Q: What does r²SCAN with spin–orbit coupling give for conduction electrons in half-Heusler HoPtSb (remark: The undoped crystal's own electrons and holes change the coefficient by 10 μV/K or more up to 10¹⁸ per cm³ at 600 K and up to 10¹⁹ at 900 K, and the second set's often at heavier doping and lower temperature too. Those values hang on the gap, and on giving electrons and holes the same relaxation time. In the DFT code and without spin-orbit coupling, HSE06 gives these bands a gap of 0.74 eV)?
A: The maximum PF/τ at room temperature is 22 ×10¹⁰ W/(m K² s), the maximum PF/τ at 600 K is 70 ×10¹⁰ W/(m K² s) and the maximum PF/τ at 900 K is 120 ×10¹⁰ W/(m K² s).

Q: What does HSE06 with spin–orbit coupling give for mobile holes (h⁺) in tetragonal Na5Y4Si4O16F (space group I-4) (remark: The holes are so heavy that they may hop rather than move in bands, which the calculation assumes)?
A: The maximum PF/τ at room temperature is 9.2 ×10¹⁰ W/(m K² s), the maximum PF/τ at 600 K is 12 ×10¹⁰ W/(m K² s) and the maximum PF/τ at 900 K is 13 ×10¹⁰ W/(m K² s).

Q: What does r²SCAN with spin–orbit coupling give for conduction electrons in triclinic C14H16N2O8Zn (space group P-1)?
A: The maximum PF/τ at room temperature is 7.4 ×10¹⁰ W/(m K² s), the maximum PF/τ at 600 K is 11 ×10¹⁰ W/(m K² s) and the maximum PF/τ at 900 K is 11 ×10¹⁰ W/(m K² s).

Task: estimate the r²SCAN with spin–orbit coupling result for conduction electrons in tetragonal ordered BeSe0.5S0.5 (space group I-42d).
Answer: maximum PF/τ at room temperature 8.7 ×10¹⁰ W/(m K² s), maximum PF/τ at 600 K 24 ×10¹⁰ W/(m K² s) and maximum PF/τ at 900 K 42 ×10¹⁰ W/(m K² s)

Q: What does r²SCAN with spin–orbit coupling give for holes in Bi2OS2 (space group P4/nmm) (remark: The undoped crystal's own electrons and holes change the coefficient by 10 μV/K or more up to 10¹⁸ per cm³ at 600 K and up to 10¹⁹ at 900 K, and the second set's often at heavier doping and lower temperature too. Those values, of which some even have their sign reversed, hang on the gap, and on giving electrons and holes the same relaxation time. r2SCAN usually makes a gap too narrow. HSE06 gives these bands a gap of 0.64 eV)?
A: The maximum PF/τ at room temperature is 13 ×10¹⁰ W/(m K² s), the maximum PF/τ at 600 K is 24 ×10¹⁰ W/(m K² s) and the maximum PF/τ at 900 K is 33 ×10¹⁰ W/(m K² s).

Q: What does r²SCAN with spin–orbit coupling give for conduction electrons in tetragonal CaAgSeF (space group P4/nmm)?
A: The maximum PF/τ at room temperature is 2.2 ×10¹⁰ W/(m K² s), the maximum PF/τ at 600 K is 5.9 ×10¹⁰ W/(m K² s) and the maximum PF/τ at 900 K is 10 ×10¹⁰ W/(m K² s).

Task: estimate the r²SCAN with spin–orbit coupling result for mobile holes (h⁺) in Wadsley–Roth Nb9VO25 (remark: The holes are so heavy that they may hop rather than move in bands, which the calculation assumes).
Answer: maximum PF/τ at 600 K 7.6 ×10¹⁰ W/(m K² s) and maximum PF/τ at 900 K 10 ×10¹⁰ W/(m K² s)

Q: What does HSE06 with spin–orbit coupling give for mobile holes (h⁺) in sodalite-type Sr4Al6O12S (remark: The holes are so heavy that they may hop rather than move in bands, which the calculation assumes)?
A: The maximum PF/τ at room temperature is 0.76 ×10¹⁰ W/(m K² s), the maximum PF/τ at 600 K is 0.45 ×10¹⁰ W/(m K² s) and the maximum PF/τ at 900 K is 0.31 ×10¹⁰ W/(m K² s).

Q: What does r²SCAN with spin–orbit coupling give for mobile holes (h⁺) in triclinic S4I2O15 (space group P1) (remark: The holes are so heavy that they may hop rather than move in bands, which the calculation assumes)?
A: The maximum PF/τ at room temperature is 3.7 ×10¹⁰ W/(m K² s), the maximum PF/τ at 600 K is 3.7 ×10¹⁰ W/(m K² s) and the maximum PF/τ at 900 K is 3.3 ×10¹⁰ W/(m K² s).

Q: What does HSE06 with spin–orbit coupling give for conduction electrons in 2H-molybdenum(IV) selenide (space group P6_3/mmc)?
A: The maximum PF/τ at room temperature is 33 ×10¹⁰ W/(m K² s), the maximum PF/τ at 600 K is 75 ×10¹⁰ W/(m K² s) and the maximum PF/τ at 900 K is 100 ×10¹⁰ W/(m K² s).

Q: What does HSE06 with spin–orbit coupling give for mobile holes (h⁺) in monoclinic Sr6SeS5 (space group C2/m)?
A: The maximum S²σ/τ at room temperature for abs(S) ≥ 100 μV/K is 7.0 ×10¹⁰ W/(m K² s).

Task: estimate the HSE06 with spin–orbit coupling result for electrons in GaAl3N4 (space group Cm).
Answer: maximum PF/τ at room temperature 2.2 ×10¹⁰ W/(m K² s), maximum PF/τ at 600 K 6.1 ×10¹⁰ W/(m K² s) and maximum PF/τ at 900 K 11 ×10¹⁰ W/(m K² s)

Task: estimate the HSE06 with spin–orbit coupling result for mobile holes (h⁺) in monoclinic aluminum orthoniobate (space group P2/c).
Answer: maximum PF/τ at room temperature 21 ×10¹⁰ W/(m K² s), maximum PF/τ at 600 K 45 ×10¹⁰ W/(m K² s) and maximum PF/τ at 900 K 55 ×10¹⁰ W/(m K² s)

Q: What does r²SCAN with spin–orbit coupling give for conduction electrons in tetragonal ordered Mg0.5Cd0.5S (space group P-4m2)?
A: The maximum PF/τ at room temperature is 2.0 ×10¹⁰ W/(m K² s), the maximum PF/τ at 600 K is 5.4 ×10¹⁰ W/(m K² s) and the maximum PF/τ at 900 K is 9.7 ×10¹⁰ W/(m K² s).

Q: What does HSE06 with spin–orbit coupling give for mobile holes (h⁺) in tetragonal Ga2GeSe (space group I-42d)?
A: The maximum S²σ/τ at room temperature for abs(S) ≥ 100 μV/K is 15 ×10¹⁰ W/(m K² s).

Task: estimate the HSE06 with spin–orbit coupling result for mobile holes (h⁺) in orthorhombic BaAl4S7 (space group Pmn2_1).
Answer: maximum PF/τ at room temperature 6.9 ×10¹⁰ W/(m K² s), maximum PF/τ at 600 K 10 ×10¹⁰ W/(m K² s) and maximum PF/τ at 900 K 12 ×10¹⁰ W/(m K² s)

Task: estimate the r²SCAN with spin–orbit coupling result for mobile holes (h⁺) in monoclinic Cu2CdGeSeS3 (space group Cm) (remark: The undoped crystal's own electrons and holes change the coefficient by 10 μV/K or more up to 10¹⁸ per cm³ at 600 K and up to 10¹⁹ at 900 K, and the second set's often at heavier doping and lower temperature too. Those values, of which some even have their sign reversed, hang on the gap, and on giving electrons and holes the same relaxation time. r2SCAN usually makes a gap too narrow. HSE06 gives these bands a gap of 1.40 eV).
Answer: maximum PF/τ at room temperature 18 ×10¹⁰ W/(m K² s), maximum PF/τ at 600 K 50 ×10¹⁰ W/(m K² s) and maximum PF/τ at 900 K 76 ×10¹⁰ W/(m K² s)

Task: estimate the r²SCAN with spin–orbit coupling result for electrons in Cu2MoS4 (space group P-42m) (remark: The undoped crystal's own electrons and holes change the coefficient by 10 μV/K or more up to 10¹⁸ per cm³ at 900 K, and the second set's often at heavier doping and lower temperature too. Those values hang on the gap, and on giving electrons and holes the same relaxation time. r2SCAN usually makes a gap too narrow. HSE06 gives these bands a gap of 1.82 eV).
Answer: maximum PF/τ at room temperature 13 ×10¹⁰ W/(m K² s), maximum PF/τ at 600 K 30 ×10¹⁰ W/(m K² s) and maximum PF/τ at 900 K 39 ×10¹⁰ W/(m K² s)

Task: estimate the HSE06 with spin–orbit coupling result for conduction electrons in monoclinic BaBOF3 (space group P2_1/c).
Answer: maximum PF/τ at 600 K 11 ×10¹⁰ W/(m K² s) and maximum PF/τ at 900 K 23 ×10¹⁰ W/(m K² s)

Task: estimate the r²SCAN with spin–orbit coupling result for mobile holes (h⁺) in rhombohedral strontium hafnium oxide (space group R-3c).
Answer: maximum PF/τ at room temperature 35 ×10¹⁰ W/(m K² s), maximum PF/τ at 600 K 59 ×10¹⁰ W/(m K² s) and maximum PF/τ at 900 K 70 ×10¹⁰ W/(m K² s)

Q: What does r²SCAN with spin–orbit coupling give for mobile holes (h⁺) in double perovskite barium yttrium tantalate (space group Fm-3m)?
A: The maximum PF/τ at room temperature is 35 ×10¹⁰ W/(m K² s), the maximum PF/τ at 600 K is 61 ×10¹⁰ W/(m K² s) and the maximum PF/τ at 900 K is 74 ×10¹⁰ W/(m K² s).

Task: estimate the r²SCAN with spin–orbit coupling result for electrons in Ca2BiF (space group P21/c) (remark: The undoped crystal's own electrons and holes change the coefficient by 10 μV/K or more up to 10¹⁸ per cm³ at 900 K, and the second set's often at heavier doping and lower temperature too. Those values hang on the gap, and on giving electrons and holes the same relaxation time. r2SCAN usually makes a gap too narrow).
Answer: maximum PF/τ at room temperature 8.7 ×10¹⁰ W/(m K² s), maximum PF/τ at 600 K 27 ×10¹⁰ W/(m K² s) and maximum PF/τ at 900 K 44 ×10¹⁰ W/(m K² s)

Task: estimate the r²SCAN with spin–orbit coupling result for mobile holes (h⁺) in monoclinic Ag3SiF7 (space group Cm) (remark: The undoped crystal's own electrons and holes change the coefficient by 10 μV/K or more up to 10¹⁸ per cm³ at 900 K, and the second set's often at heavier doping and lower temperature too. Those values hang on the gap, and on giving electrons and holes the same relaxation time. r2SCAN usually makes a gap too narrow. HSE06 gives these bands a gap of 2.96 eV; The holes are so heavy that they may hop rather than move in bands, which the calculation assumes).
Answer: maximum PF/τ at room temperature 9.0 ×10¹⁰ W/(m K² s), maximum PF/τ at 600 K 11 ×10¹⁰ W/(m K² s) and maximum PF/τ at 900 K 10 ×10¹⁰ W/(m K² s)

Task: estimate the r²SCAN with spin–orbit coupling result for mobile holes (h⁺) in marcasite-type ruthenium diphosphide (space group Pnnm) (remark: The undoped crystal's own electrons and holes change the coefficient by 10 μV/K or more up to 10¹⁸ per cm³ at 600 K and up to 10¹⁹ at 900 K, and the second set's often at heavier doping and lower temperature too. Those values hang on the gap, and on giving electrons and holes the same relaxation time. r2SCAN usually makes a gap too narrow. HSE06 gives these bands a gap of 1.05 eV).
Answer: maximum S²σ/τ at room temperature for abs(S) ≥ 100 μV/K 17 ×10¹⁰ W/(m K² s)